1. GeAsTeSe glass (atomic ratio Ge:As:Te:Se = 31:12:47:10): r²SCAN with HSE06's shift (remark: a learned potential made the glass; this method failed a lab check: Tauc gap, between like materials) calculated Tauc optical gap 0.643 eV
2. tetragonal Ti2Cr [I4/mmm]: r2SCAN ε1 at 633 nm 3.9, imaginary permittivity ε″ at 633 nm 24
3. SnSiP3 [Pnma]: r2SCAN ⟨V_Bader⟩(Sn) 20.2 Å^3, ⟨V_Bader⟩(Si) 9.5 Å^3, ⟨V_Bader⟩(P) 25.6 Å^3
4. PdCoO2 (0001)/CdO (100) interface: r²SCAN+rVV10 (remark: this method failed a lab check: work of separation) ideal work of separation (W_sep) 2.38 J/m²
5. TaCr2B4 [Immm]: r2SCAN shear modulus 216 GPa, Young's modulus of elasticity 499 GPa, Poisson's ratio 0.16, density 8.70 g/cc, bulk modulus −V(∂P/∂V) 241 GPa, elastic anisotropy (universal index) 0.19
6. RhAl4Ge [I41/amd]: r2SCAN absolute value of the nuclear quadrupole coupling constant of germanium 4.03 MHz, highest Ge NQR frequency 0.671 MHz
7. monoclinic Sc5TiP6 [C2/m]: r2SCAN elastic modulus c46 20.0 GPa
8. SrNiSeO6 [P312], at 6 GPa: SG4 (remark: doubtful) mean high-frequency relative permittivity 5.828, directionally averaged long-wavelength refractive index 2.414
9. monoclinic C14H11BrO2S [P2_1]: r²SCAN+rVV10 absolute value of the nuclear quadrupole coupling constant of bromine 569 MHz, highest Br NQR frequency 285 MHz
10. hexagonal Ga2TeSe [P6_3mc], ultrathin sheet, 1-layer-thick film: HLE16 electron effective mass m* 0.22 mₑ
11. La10.9Te24.3O64.9 glass: r²SCAN+rVV10 (remark: a learned potential made the glass; this method failed its lab check; its conductivities tend to be low) κ at room temperature in the Allen-Feldman model 0.487 W/m-K, thermal diffusivity κ/(ρc) at room temperature 0.245 mm²/s
12. hexagonal yttrium nickelate (YNiO3) [P6_3cm]: r²SCAN+U largest sphere-integrated spin magnetic moment 1.13 μB, average spin splitting in the highest 1 eV of occupied states 0.008 eV, splitting between spin-up and spin-down bands averaged over the bottom 1 eV of empty states 0.00 eV, maximum spin polarisation of the current 0.0 %, energy difference E_non-AM − EAM between the most stable non-altermagnetic and altermagnetic orders 0.1 meV per magnetic atom [experiment: YNiO3 (phase not stated): ordered moment 0.7 μB (for Ni, Ni4+ site, contracted octahedra, neutron diffraction)]